Calculated properties

r2SCAN meta-GGA gives cubic Cu₄PdYb (space group No. 216) a bulk modulus K of 125 GPa.
r2SCAN meta-GGA predicts that tetragonal AlAu₆Cu (space group No. 139) has an interband imaginary permittivity ε″ at 0.5 eV of 139, an interband imaginary permittivity ε″ at 0.75 eV of 48, an interband imaginary permittivity ε″ at 1 eV of 28, an interband imaginary permittivity ε″ at 1.25 eV of 19, an interband imaginary permittivity ε″ at 1.5 eV of 11 and an interband imaginary permittivity ε″ at 2 eV of 5.3.
HSE06 hybrid DFT gives substitutional Re on the vanadium site in monoclinic CaV₂O₆ (calcium metavanadate) (space group No. 12) (16.7% Re) a calculated max. energy gap near E_F of 1.523 eV, a calculated energy gap between occupied and unoccupied states of 1.253 eV and a maximum atom-resolved spin moment of 0.638 μ_B.
HSE03 gives FeCoPd4Ni10 (space group C2/m) (+0.5% uniaxial strain along [010]) a magnetic moment of 0.92 μ_B/atom.
r2SCAN+rVV10 with HSE06 band edges predicts that P63mc Ru7B3(10-10) on Pnma PbCl2(001) (remark: this method failed a lab check: a barrier's change between two metals on one substrate) has an n-SBH of 1.35 eV and a p-SBH of 2.90 eV.
r2SCAN+rVV10 predicts that P4/nmm PrOBr(001) on Pa-3 RuSe2(100) has an ideal work of separation (W_sep) of 0.95 J m-2, a smallest cross-interface atomic separation of 2.64 Å and an interface dipole (ID) of -0.10 eV.
In experiments on unstrained CuAl0.5Ga0.5Se2 (alloy), the band gap is 2.21 eV (single crystal, 10 K, from A exciton series, wavelength-modulated reflectivity). LC-ωPBE predicts that orthorhombic AlGaCu₂Se₄ (space group No. 39) (+1.2% biaxial strain in the (001) plane) has a calculated band gap of 5.48 eV.
DFT-LDA predicts that orthorhombic VNbTi₂O₈ (space group No. 47) has a volume of 10.3 Å3/atom.
r2SCAN meta-GGA predicts that Ti8RhBi2 (space group C2/m) has a formation energy from the elements of -0.23 eV/atom.
derived from HSE06, and from the study of a defect (r2SCAN+rVV10, against HSE06's band edges, with one trapped carrier's self-interaction removed) predicts that substitutional Li on the Be site in orthorhombic PdBeI₄ (space group No. 72) has a ΔE between dopant acceptor level E_A and nearest band edge of 0.90 eV.
r2SCAN+rVV10 with HSE06 band edges predicts that a S antisite on the As site in orthorhombic InAsS₃ (space group No. 36) has a zero-phonon energy for electron capture at a centre of charge 0 of 1.00 eV, a reorganisation energy λ for electron capture by a centre of charge 0 of 0.35 eV, a mean phonon energy E_ph for capture of an electron by the 0 charge state of 27 meV, a HR factor S, lower limit (e⁻ capture, charge state 0) of 12.6, a classical barrier for electron capture by multiphonon emission at a center of charge 0 of 0.31 eV and a luminescence peak if a centre of charge 0 captures an electron radiatively of 0.65 eV.
DFT (PBEsol) gives monoclinic AlMg₂NaSeS₃ (space group No. 8) a crystal density of 2.442 g cm⁻³, a mean distance to the closest neighbouring atom of 2.377 Å, a unit-cell parameter a of 8.574 Å, a b of 8.663 Å, a c lattice constant of 6.535 Å and a β angle of the conventional unit cell of 129.9 deg.
HSE06 hybrid DFT predicts that substitutional Sn on the Ga site in orthorhombic KGaH₄ (potassium gallium hydride) (space group No. 62) has a (+/-) thermodynamic transition level above the valence band edge of 4.10 eV and a (+/-) thermodynamic transition level below the conduction band edge of 2.14 eV.
r2SCAN+rVV10 predicts that orthorhombic SnGa₂LiBr₅ (space group No. 36) has an average Li Bader charge of 0.89 e, an average Ga Bader charge of 0.67 e, an average Sn Bader charge of 1.17 e and an average Br Bader charge of -0.68 e.
r2SCAN meta-GGA gives tetragonal SnZn₂Ni₉ (space group No. 123) a total spin moment M_spin with spin–orbit coupling (SOC) of 3.40 μB per formula unit.
r2SCAN+rVV10 predicts that amorphous Zr57Al33Hf10 oxide (remark: a learned potential made the glass) has a volumetric mass density of 5.33 g cm⁻³.
r2SCAN+rVV10 with HSE06 band edges gives Dy₂O₃(110) (Ia3̄)/AlInAs₂(112) (P4̄m2) [zincblende (110)] (remark: 4f levels left out) a valence band offset ΔE_v (positive if lower in the substrate) of -2.29 eV and a conduction band offset ΔE_c (positive if lower in the substrate) of 1.80 eV.
MACE-MPA-0 (machine-learned potential) predicts that tetragonal Rh₂MnTi (space group No. 123) (remark: not the ground state) has a bulk modulus K of 192 GPa.
r2SCAN meta-GGA predicts that tetragonal Ga₂Rh₂SrB (space group No. 123) has a real part ε_1 of the complex permittivity for 633 nm light of 2.0 and an absorptive part ε_2 of the complex permittivity for 633 nm light of 10.
r2SCAN meta-GGA gives a neutral missing Ga atom in triclinic Al₁₃Ga₈Mg₂Sr₈Li₈SiN₃₁ (space group No. 1) (Ga-rich) a formation enthalpy of 2.46 eV.
r2SCAN meta-GGA gives the (121) surface of tetragonal YOF (yttrium oxyfluoride) (space group No. 85) a surface ionization potential (IP) of 6.20 eV.
DFT (PBEsol) predicts that cubic ZrYF₆ (space group No. 225) (+1.5% uniaxial strain along [110]) has a density of states within about 0.2 eV of the Fermi energy of 0.840 states/eV per atom, an E_strain of 0.030 meV atom⁻¹ and an axial stress under uniaxial loading (tensile positive) of 0.057 GPa.
r2SCAN meta-GGA predicts that orthorhombic InPt₃Ca₃ (space group No. 63) has an electron occupation of the 5d subshell per platinum atom of 9.3, a centroid of the occupied Pt 5d PDOS (E_F = 0) of -3.21 eV, an electron occupation of the 5s subshell per indium atom of 1.5, a centroid of the occupied In 5s PDOS (E_F = 0) of -5.97 eV, an electron occupation of the 5p subshell per indium atom of 2.5 and a centroid of the occupied In 5p PDOS (E_F = 0) of -3.05 eV.
r2SCAN meta-GGA predicts that monoclinic K₂W₂O₇ (potassium ditungstate) (space group No. 14) has a calculated spin-orbit-corrected direct band-gap energy of 3.44 eV.